Crystal & Space group & Method & Theoretical density [g/cm³] & Signed distance to the hull of all other phases (positive above) [meV/atom] & Atomisation energy per atom [eV/atom] \\
\hline
ScGaO$_3$ & R$\bar{3}$ & DFT-r2SCAN & 5.08 & 56 & 5.99 \\